Mg3 Zr5 (Pmm2, #25)
functional: r2SCAN meta-GGA
ε_2^inter(0.5 eV): 91
ε_2^inter(0.75 eV): 56
ε_2^inter(1 eV): 48
ε_2^inter(1.25 eV): 42
ε_2^inter(1.5 eV): 32
ε_2^inter(2 eV): 23

O7 Sr2 V2 (C2/m, #12), (110) slab, 17.6 Å film
functional: HSE06 hybrid DFT
γ_surf: 0.50 J m⁻²

As1 O8 V2 Y1 (I4̄m2, #119)
functional: HSE06 hybrid DFT
electron effective mass: 1.42 m₀

Fe3 Sn2 (Pnma, #62)
functional: r2SCAN meta-GGA
intraband plasma frequency: 3.72 eV
v_F,rms: 4.38 ×10⁵ m/s
ρ_0 × λ: 20.7 ×10⁻¹⁶ Ω m²
minimum plasma frequency: 3.47 eV
largest principal plasma frequency: 4.03 eV
ρλ product along the best axis: 19.5 ×10⁻¹⁶ Ω m²

La5AuSn2 (Pbam)
functional: r2SCAN meta-GGA
La 5d contribution to N(E_F) in states per eV per La atom: 0.71
La 4f contribution to N(E_F) in states per eV per La atom: 0.071
Au 5d contribution to N(E_F) in states per eV per Au atom: 0.057
Sn 5s contribution to N(E_F) in states per eV per Sn atom: 0.010
Sn 5p contribution to N(E_F) in states per eV per Sn atom: 0.18

Ir1 Mn1 Sn1 Ti1 (F4̄3m, #216), at 300 K
functional: r2SCAN meta-GGA
median heat-carrier MFP: 25 nm
median speed of heat-carrying phonons: 2.4 km/s
median lifetime of heat-carrying phonons: 9.0 ps

Pb1 S2 Sn1 (P2₁/m, #11), temperature: 600, bands: hse06, carriers: electrons, doping: 19
functional: AMSET without the carriers' screening of phonons (r2SCAN's bands fitted to HSE06's, without spin-orbit coupling)
electron mobility at 600 K (AMSET): 49 cm2/V·s
AMSET electron mobility along the second-best axis at 600 K: 51 cm2/V·s
relative contribution of polar optical phonons to electron scattering in the pure crystal at 600 K: 95 %
intrinsic electron–polar-phonon scattering rate at 600 K: 106.3 per ps
electron mobility at n = 10¹⁹ cm⁻³ and 600 K (AMSET): 44 cm2/V·s
electrical conductivity σ calculated with AMSET for 10¹⁹ cm⁻³ electron doping at 600 K: 71 S/cm

Zr on 3C-SiC(001)
functional: r2SCAN meta-GGA
interface energy per unit area: 0.67 J m⁻²

Ag1 Cu1 Zn2 (P4/mmm, #123)
functional: r2SCAN meta-GGA
ε_2^inter(0.5 eV): 21
ε_2^inter(0.75 eV): 35
ε_2^inter(1 eV): 15
ε_2^inter(1.25 eV): 10
ε_2^inter(1.5 eV): 4.1
ε_2^inter(2 eV): 2.2

B4 Ba2 Ir5 (Fmmm, #69)
functional: r2SCAN meta-GGA
Ba-site V_zz: -19.1 ×10²¹ V/m²
(V_xx − V_yy)/V_zz at the Ba site: 0.83
magnitude of the Ba quadrupole coupling constant: 109 MHz
highest ν_NQR(Ba): 60.4 MHz
B-site V_zz: 0.66 ×10²¹ V/m²
(V_xx − V_yy)/V_zz at the B site: 0.59

cubic FeGe
functional: HSE06+D3
heat of formation: 0.05 eV per atom

Mo1 N2 Zr1 (Pnma, #62)
functional: r2SCAN meta-GGA
remark: metallic, and in good metals electrons carry most of the heat
Pugh's ductility index (B/G): 1.82
longitudinal sound velocity: 7.90 km/s
shear sound velocity: 4.45 km/s
mean sound speed: 4.95 km/s
Debye temperature: 662 K
minimum lattice thermal conductivity κ_min: 1.9 W/m·K

Ba2 O5 Y2 (C2/m, #12), Ba vacancy defect
functional: HSE06 hybrid DFT
transition level (-2/0) above E_v: 1.00 eV
transition level (-2/0) below E_c: 3.35 eV

Ag1 Al6 Ni1 Pt2 (P3m1, #156)
functional: MACE-MPA-0 (machine-learned potential)
lowest q = 0 optical phonon frequency ν_opt (minus sign if imaginary): 65.49 1/cm

Ba1 O6 Pd1 Pt2 (Cmmm, #65)
functional: r2SCAN meta-GGA
B_0: 183 GPa

Lu2 S3 (Pnma, #62), on the lattice of Sb2S3
functional: rVV10
lowest q = 0 optical phonon frequency ν_opt (minus sign if imaginary): -37.86 1/cm

C₁₀H₈I₃N₂Sb (P1̄, #2)
functional: r2SCAN+rVV10
n(N 2p) per atom summed over filled states: 3.3
mean energy of the filled nitrogen 2p states measured from the valence band edge: -5.19 eV
n(H 1s) per atom summed over filled states: 0.7
mean energy of the filled hydrogen 1s states measured from the valence band edge: -6.62 eV
n(Sb 5s) per atom summed over filled states: 1.9
mean energy of the filled antimony 5s states measured from the valence band edge: -7.88 eV

Pd3 V1 (Pm3̄m, #221), spins tetrahedral
functional: DFT (PBEsol)
density of electronic states g(E) within roughly 0.4 eV on either side of the Fermi level: 1.181 states/eV per atom
largest single-site spin moment (m_max): 1.250 Bohr magnetons
energy with respect to the calculation started from parallel spins: 79.73 meV per V atom

HfSiO4 (I41/amd), H migration by the interstitial mechanism, zircon-type, charge -1
functional: HSE06 hybrid DFT
migration energy (E_m) for three-dimensional transport: 0.45 eV

SeO2 (Ama2)
functional: HSE06+BSE
lowest direct exciton binding energy: 1.171 eV
lowest optically allowed excitonic transition energy: 4.086 eV
589 nm refractive index with excitonic contributions included: 2.211
experiment: SeO2 (P42/mbc): refractive index 1.76 (at 589 nm)

Bi2 Ca1 O6 (P4₂/mnm, #136), (100) slab, O termination above 2 O and CaBi₂
functional: r2SCAN meta-GGA
γ_surf: 0.74 J m⁻²

As1 Ge1 Na1 O5 (C2/c, #15)
functional: HSE06 hybrid DFT
theoretical E_g: 4.35 eV

junction between K₀.₅Ag₀.₅Nb₀.₇₅Sb₀.₂₅O₃ and NaNb₀.₅Sb₀.₅O₃ (substrate: K₀.₅Ag₀.₅Nb₀.₇₅Sb₀.₂₅O₃(001))
functional: a dielectric-dependent hybrid with spin–orbit coupling
valence band offset ΔE_v (positive if lower in NaNb₀.₅Sb₀.₅O₃): 0.525 eV
theoretical band gap E_g of K₀.₅Ag₀.₅Nb₀.₇₅Sb₀.₂₅O₃: 2.969 eV
theoretical band gap E_g of NaNb₀.₅Sb₀.₅O₃: 4.363 eV

As2 Sn3 Te6 (P3̄, #147)
functional: r2SCAN+rVV10
density of states at the Fermi level: 0.071 per eV per atom